Computed values

pyrite-type manganese ditelluride was studied in r²SCAN, where its total spin moment per formula unit equals 0.00 μB.

Pt3Ni2Th (space group P6/mmm) was studied in r²SCAN, where its total magnetic moment equals 0.91 μB per formula unit.

Within PBEsol, MnMg7 (space group Fm-3m) (remark: not the ground state) is found to have a total magnetic moment per formula unit of 3.60 μB.

Within r²SCAN, NaCuNiO2 (space group Pnma) (remark: another spin order may be lower) is found to have a net moment of 2.0 μB/formula unit.

Ti2As3Se (space group P4mm) was studied in r²SCAN, where its total spin moment equals 0.00 μB/formula unit.

Zn2Ag3K (space group P6/mmm) was studied in r²SCAN, where its net magnetic moment equals 0.00 μB per formula unit.

Ti2PbCaO6 (space group Amm2) was studied in r²SCAN, where its total magnetic moment per formula unit equals 0.00 μB.

Within PBE0, ZrO3H2 (space group P2_1/c) is found to have a magnetic moment of 0.00 μB/formula unit.

In2BaO4 (space group Fd-3m) was studied in r²SCAN, where its total spin moment per formula unit equals 0.00 μB.

Within r2SCANh, CdGe52Te (space group F-43m) is found to have a total magnetic moment per formula unit of 0.00 μB.

HgZn2BeSe4 (space group I-42m) was studied in r2SCAN+rVV10, where its total spin moment equals 0.00 μB/formula unit.

TiBiFe2O6 (space group R3) was studied in revPBE, where its total magnetic moment equals 0.12 μB/formula unit.